Task: estimate the r2SCAN result for Ni2In-type strontium difluoride (space group P6₃/mmc) (remark: elastically unstable).
Answer: stiffness coefficient c11 117 GPa, stiffness coefficient c12 144 GPa, stiffness coefficient c13 43.2 GPa, stiffness coefficient c33 74.6 GPa and stiffness coefficient c44 38.8 GPa

Q: What does r2SCAN give for tetragonal LiMnAs (space group P4/nmm)?
A: The formation energy per atom is -0.7 eV/atom.

Q: What does r2SCAN give for hexagonal SrInGe (space group P6₃/mmc)?
A: The stiffness coefficient c11 is 91.3 GPa, the stiffness coefficient c12 is 32.0 GPa, the stiffness coefficient c13 is 29.0 GPa, the stiffness coefficient c33 is 43.6 GPa and the stiffness coefficient c44 is 35.9 GPa.

Task: estimate the r2SCAN result for monoclinic Mg₃Rh₂In₇ (space group C2/c).
Answer: minimum Rh–In interatomic distance 2.66 Å and minimum Mg–Rh interatomic distance 2.76 Å

Task: estimate the HSE06 result for CaAu2Br8 (space group I422).
Answer: calculated VBM–CBM gap 1.4 eV

Q: What does r2SCAN give for monoclinic Ti₅Al₂ (space group C2/m)?
A: The Ti 3d partial density of states at the Fermi level per eV per Ti atom is 0.80 and the Al 3p partial density of states at the Fermi level per eV per Al atom is 0.23.

Task: estimate the r2SCAN result for Ce2MgGe2 (space group P4/mbm) (remark: One compound that might be among its lowest competing phases, Ce4MgGe4 (structure by analogy, space group Pnma, with 36 atoms in its primitive cell), went uncalculated, so the energy above the hull may be too low).
Answer: formation energy relative to the convex hull 0.0 meV per atom

Task: estimate the r2SCAN with spin–orbit coupling result for Sr3Ge2B6O16 (space group P-1).
Answer: r2SCAN gap with SOC 5.37 eV

Task: estimate the r2SCAN+rVV10 with HSE06 band edges result for a hydrogen-site vacancy in monoclinic C₁₁H₁₃ClN₂O₂ (space group P2₁) (Wyckoff position 2a (0.18, 0.02, 0.57)).
Answer: zero-phonon line for electron capture in charge state 0 2.49 eV, dFC (electron capture, initial charge state 0) 0.35 eV, ⟨ħω⟩ (e⁻ capture, initial q = 0) 133 meV, PL band maximum ħω_max for radiative capture of a CBM electron in charge state 0 2.14 eV and luminescence band width at room temperature for capture of an electron by the defect with charge 0 0.51 eV

Task: estimate the r2SCAN+rVV10 result for orthorhombic CsNO₃ (caesium nitrate) (space group Pmmn).
Answer: calculated VBM–CBM gap 3.7 eV

Task: estimate the r2SCAN and r2SCAN+rVV10 result for monoclinic LiGa(NH₂)₄ (space group P2₁).
Answer: n for E ∥ (θ = 36° from z, φ = 180° from x) 1.615, refractive index for light polarized along the b axis 1.645 and n for E ∥ (θ = 54° from z, φ = 0° from x) 1.648

Task: estimate the PBEsol+DMFT at 600 K with a fixed double counting result for cubic K₂VMnH₆ (space group Fm-3m) (double counting: fixed, kelvin: 600).
Answer: magnetic-ion contribution to the states at the poorer edge of the DMFT gap (0 if there is no gap or a wide band sets it) 8 %

Task: estimate the r2SCAN with HSE06 band edges result for an oxygen-site vacancy in zincblende zinc monoxide (remark: further charges may be stable).
Answer: E(2+/0) - E_VBM 1.48 eV and E_CBM - E(2+/0) 0.93 eV

Task: estimate the r2SCAN result for rhombohedral Tl₃CuF₆ (space group R-3m).
Answer: abs(m_spin) on Cu (SOC) 1.10 Bohr magnetons

Task: estimate the r2SCAN+rVV10 result for trigonal Er₂GeI₂ (space group P-3m1).
Answer: Ge-site Vzz 0.33 ×10²¹ V/m², EFG asymmetry (Ge) 0.00, absolute value of eQV_zz/h at the germanium nucleus 1.58 MHz, highest pure quadrupole resonance frequency of germanium 0.263 MHz, I-site Vzz 1.04 ×10²¹ V/m² and EFG asymmetry (I) 0.00

Task: estimate the r2SCAN+rVV10 result for triclinic AuTa₂F₁₂ (space group P-1).
Answer: formation energy relative to the convex hull 19 meV per atom, cohesive energy of the solid 5.05 eV/atom, crystal density 6.14 g/cm3 and formation enthalpy with spin-orbit coupling -2.977 eV/atom